Calculated properties

With r2SCAN+U, we obtain for monoclinic Cd2 O8 Pd3 (space group C2/m, monoclinic) a mass density of 6.92 g/cm^3 and an E_hull (compound itself excluded from the hull) of 14 meV atom⁻¹.

With r2SCAN+rVV10, we obtain for triclinic Os1 Pd1 S3 (space group P1̄, triclinic) a mass density of 7.80 g/cm^3, an E_hull (compound itself excluded from the hull) of 77 meV atom⁻¹, a cohesive energy per atom of 4.88 eV atom⁻¹ and a N(E_F) of 0.10 per eV per atom.

With r²SCAN, we obtain for trigonal Ir2 Si3 (space group P3̄m1, trigonal) a mass density of 10.75 g/cm^3, an average nearest-neighbor distance of 2.410 Å, a unit cell dimension a of 4.026 Å, a c-axis length of 5.156 Å and an avg. NN distance at the Ir site (11 neighbors) of 2.637 Å.

Calculations on triclinic As4 Cd8 Cs4 K1 Rb3 Sb4 (space group P1, triclinic) with HSE yield a mass density of 5.173 g/cm^3, an average nearest-neighbor distance of 3.108 Å, a unit cell dimension a of 9.565 Å, a b of 9.566 Å, a c-axis length of 10.03 Å and an average distance from Rb to its 8 nearest neighbors of 3.678 Å.

Calculations on cubic ordered In₀.₁₂₅Ga₀.₈₇₅As (space group F4̄3m, cubic) with HSE yield a mass density of 5.28 g/cm^3 and an E_hull (compound itself excluded from the hull) of 13 meV atom⁻¹.

Calculations on tetragonal Nb1 Pd1 Ta1 (space group P4/mbm, tetragonal) (superlattice period 1 + 1) with r²SCAN yield a mass density of 12.11 g/cm^3, an average nearest-neighbor distance of 2.658 Å, a unit cell dimension a of 6.386 Å, a c-axis length of 5.116 Å, an average distance from Ta to its 15 nearest neighbors of 3.097 Å and an average distance from Nb to its 15 nearest neighbors of 3.103 Å.

Calculations on monoclinic Ge2 Sc2 Te7 (space group C2/m, monoclinic) with r²SCAN yield a mass density of 4.866 g/cm^3, an average nearest-neighbor distance of 2.669 Å, a unit cell dimension a of 9.707 Å, a b of 12.00 Å, a c-axis length of 6.758 Å and an angle β between the conventional lattice vectors a and c of 102.0 deg.

Calculations on tetragonal Cu1 Mn1 O6 W1 (space group P4₂nm, tetragonal) with r2SCAN+U yield a mass density of 7.15 g/cm^3.

With r²SCAN, we obtain for antiperovskite Mn3PdN (space group Pm-3m) a mass density of 7.52 g/cm^3, an E_hull (compound itself excluded from the hull) of -31 meV atom⁻¹, a cohesive energy per atom of 4.26 eV atom⁻¹ and a N(E_F) of 0.39 per eV per atom.

Calculations on CsSbF6 (space group R-3) with optB86b-vdW yield a mass density of 4.26 g/cm^3 and an E_hull (compound itself excluded from the hull) of -95 meV atom⁻¹.

With r²SCAN, we obtain for Hf5MoN6 (space group C2/m) a mass density of 13.04 g/cm^3, an E_hull (compound itself excluded from the hull) of 105 meV atom⁻¹, a cohesive energy per atom of 7.16 eV atom⁻¹ and a N(E_F) of 0.37 per eV per atom.

Calculations on monoclinic Fe3 In1 O6 (space group Cm, monoclinic) with r2SCAN+U yield a mass density of 5.63 g/cm^3 and an E_hull (compound itself excluded from the hull) of 100 meV atom⁻¹.